At the LDA level, Hf4Zn (Fmmm) shows a density of states within about 0.4 eV of the Fermi level of 1.085 states/eV per atom.
According to r²SCAN, In2GaAs3 (C2/m) (-2% (001) biaxial strain) has a density of states within about 0.4 eV of the Fermi level of 0.296 states/eV per atom, an energy relative to the unstrained cell of 9.012 meV/atom and a mean in-plane stress, positive in tension of -3.077 GPa.
According to SCAN+rVV10, Nb3Fe8Zn (P3m1) (remark: not the ground state) has a density of states within about 0.4 eV of the Fermi level of 0.782 states/eV per atom, a spin polarisation near the Fermi level of -9.61 % and a largest spin moment on one atom of 2.051 μB.
At the PBEsol level, H_{i}^{×} in Mg4AlSn (P4/mmm) (24 atoms/cell) shows a density of states within about 0.4 eV of the Fermi level of 0.305 states/eV per atom.
According to r²SCAN, Ru has a density of states within about 0.4 eV of the Fermi level of 0.794 states/eV per atom.
According to PBEsol, Ga substituting for Fe in Ba3Fe2InO9 (P-3m1) (1 in 4) has a density of states within about 0.4 eV of the Fermi level of 0.349 states/eV per atom, a spin polarisation near the Fermi level of -8.16 %, a net spin moment of the cell of 9.305 μB and a largest spin moment on one atom of 2.339 μB.
According to rev-vdW-DF2, PtV2Se6 (C2/m) (nonmagnetic calculation) has a density of states within about 0.4 eV of the Fermi level of 0.618 states/eV per atom and an energy relative to the ferromagnetic start of 3.96 meV per V atom.
According to PBEsol, Ta3AlC2 (P6_3/mmc) has a density of states within about 0.4 eV of the Fermi level of 0.195 states/eV per atom.
At the PBEsol level, Au_{V} in D022 VAl3 (dopant: Au, 20%) shows a density of states within about 0.4 eV of the Fermi level of 0.400 states/eV per atom.
At the HSE06 level, Cd_{Ga} in Ca3GaO (Pm-3m) (1 out of 8) shows a density of states within about 0.4 eV of the Fermi level of 0.414 states/eV per atom.
According to r²SCAN, PdPt5B4 (C2) has a density of states within about 0.4 eV of the Fermi level of 0.141 states/eV per atom, a shear modulus (Hill average) of 75.83 GPa, a Young's modulus (Hill average) of 206.0 GPa, an energy of mixing from Pt3B2 and Pd3B2 in the R-3c structure of -12.98 meV/atom, a Poisson's ratio (Hill average) of 0.358 and a longitudinal speed of sound in a polycrystal of 4.746 km/s.
At the r²SCAN level, a neutral B interstitial in YCo3Cu2 (P6/mmm) (36-atom cell) shows a density of states within about 0.4 eV of the Fermi level of 0.609 states/eV per atom, a spin polarisation near the Fermi level of -38.83 %, a net spin moment of the cell of 24.42 μB and a largest spin moment on one atom of 1.786 μB.
At the r²SCAN+rVV10 level, Ga3B5N4As4 (Cm) (remark: doubtful) shows a density of states within about 0.4 eV of the Fermi level of 0.119 states/eV per atom.
At the HSE06 level, Sr2Au (Fm-3m) shows a density of states within about 0.4 eV of the Fermi level of 0.791 states/eV per atom.
At the PBEsol level, V2Ti3Si4 (P2_1/c) (+1.5% (001) biaxial strain) shows a density of states within about 0.4 eV of the Fermi level of 0.559 states/eV per atom, an energy relative to the unstrained cell of 7.063 meV/atom and a mean in-plane stress, positive in tension of 5.198 GPa.
At the WC level, inverse perovskite La3InO shows a density of states within about 0.4 eV of the Fermi level of 0.733 states/eV per atom.
At the HSEsol level, the (1 0 0) surface of IrIn3 (Pnma) (thickness t = 3.7 Å) shows a density of states within about 0.4 eV of the Fermi level of 0.384 states/eV per atom.
At the WC level, Mg2CoZn3 (R-3m) shows a density of states within about 0.4 eV of the Fermi level of 0.473 states/eV per atom.
At the BLYP level, PtCoO2 (R-3m) shows a density of states within about 0.4 eV of the Fermi level of 0.255 states/eV per atom.
According to PBEsol, Pd3InSn2Sb6 (R-3) has a density of states within about 0.4 eV of the Fermi level of 0.514 states/eV per atom.
According to r²SCAN, CaEuPdPtGe6 (Amm2) has a density of states within about 0.4 eV of the Fermi level of 0.627 states/eV per atom, a spin polarisation near the Fermi level of 50.41 %, a shear modulus (Hill average) of 29.50 GPa, a Young's modulus (Hill average) of 79.68 GPa, a highest zone-centre vibration of the computed cell of 246.0 cm⁻¹ and a largest spin moment on one atom of 6.841 μB.
At the PBEsol level, Sr3Ag2Sn2P4 (P-3m1) shows a density of states within about 0.4 eV of the Fermi level of 0.305 states/eV per atom.
At the LDA level, Ti2TaMoCu2 (P4mm) (1:1 superlattice) shows a density of states within about 0.4 eV of the Fermi level of 0.758 states/eV per atom.
At the HSE06 level, a neutral O vacancy (site 5 of 6) in Zn3InFeO6 (R3m) (33-atom cell) (remark: not the ground state) shows a density of states within about 0.4 eV of the Fermi level of 0.040 states/eV per atom, a spin polarisation near the Fermi level of -15.38 %, a net spin moment of the cell of 15 μB and a largest spin moment on one atom of 4.066 μB.